Within r2SCAN meta-GGA, orthorhombic LiMgPtO4 (space group Imma, No. 74) is found to have a total DOS at the Fermi energy calculated with SOC of 0.37 per eV per atom and a cohesive energy including spin-orbit coupling of 4.44 eV atom⁻¹. Within r2SCAN+U, orthorhombic Cs2KPuO5 (space group Immm, No. 71) is found to have a largest local spin moment inside an integration sphere of 1.15 μB. Pt8Ga2As (space group P4/mmm) was studied in r2SCAN meta-GGA, where its R at λ = 450 nm equals 65 %, its R at λ = 550 nm equals 66 %, its R at λ = 633 nm equals 67 % and its R at λ = 650 nm equals 67 %. Ca2Ag7Al3 (space group P2/m) was studied in r2SCAN meta-GGA, where its L* (CIELAB colour) equals 85, its a* equals 1, its CIELAB yellow-blue coordinate b* equals 16 and its colour coordinate C* (CIELAB) equals 16. Free carriers (electrons) in weberite-type La3NbO7 (space group Pnma, No. 62) was studied in r2SCAN with spin–orbit coupling, where its thermoelectric power (TEP) at 600 K with doping of 1e+18 per cubic centimetre equals -723 uV/K, its thermoelectric power (TEP) at 600 K with doping of 1e+19 per cubic centimetre equals -525 uV/K, its thermoelectric power (TEP) at 600 K with doping of 1e+20 per cubic centimetre equals -327 uV/K and its thermoelectric power (TEP) at 600 K with doping of 1e+21 per cubic centimetre equals -134 uV/K. CeNBr (space group P4/nmm) was studied in r2SCAN+rVV10, where its E above hull equals 0.0 meV per atom, its atomisation energy per atom equals 5.53 eV atom⁻¹ and its crystallographic density D_x equals 6.30 g/cc. trigonal In6AsSb5 (space group P3m1, No. 156) was studied in PET-OMAD-S (machine-learned potential), where its elastic stiffness c44 equals 18.22 GPa, its Hill-averaged Poisson ratio equals 0.293, its Vickers hardness (empirical model) equals 3.112 GPa, its polycrystalline P-wave velocity equals 3.529 km/s, its polycrystalline transverse sound velocity equals 1.908 km/s and its Debye temperature (elastic) equals 196.6 K. cubic SmTl3 (space group Pm-3m, No. 221) was studied in r2SCAN meta-GGA, where its ω_p equals 6.04 eV, its √⟨v_F²⟩ equals 9.03 ×10⁵ m/s and its resistivity–mean free path product (ρλ) equals 13.1 ×10⁻¹⁶ Ω m². Within r2SCAN+rVV10, triclinic RbCuSb2Cl8 (space group P-1, No. 2) is found to have a formation enthalpy of -1.20 eV atom⁻¹. cubic sodium thioantimonate (space group I-43m, No. 217) was studied in r2SCAN meta-GGA, where its closest Sb–S contact distance equals 2.35 angstrom and its closest Na–S contact distance equals 2.94 angstrom. Within r2SCAN+rVV10, orthorhombic trifluorosulfonium tetrafluoroborate (space group Pnma, No. 62) is found to have an effective mass of electrons along the crystallographic b axis of 3.5 m_e, an effective mass of electrons along the crystallographic a axis of 11 m_e and an electron effective mass along [001] of 46 m_e. Within r2SCAN with spin–orbit coupling, rhombohedral Nb2Ru3Sn2 (space group R3m, No. 160) (remark: The undoped crystal's own electrons and holes change the coefficient by 10 μV/K or more up to 10¹⁸ per cm³ at 300 K, up to 10¹⁹ at 600 K and up to 10²⁰ at 900 K, and the second set's often at heavier doping and lower temperature too. Those values, of which some even have their sign reversed, hang on the gap, and on giving electrons and holes the same relaxation time. HSE06 gives these bands a gap of 0.69 eV) is found to have an intrinsic thermopower at 300 K with a scattering rate proportional to the density of states of -394 uV/K, an intrinsic thermopower at 600 K with a scattering rate proportional to the density of states of -242 uV/K and an intrinsic thermopower at 900 K with a scattering rate proportional to the density of states of -174 uV/K.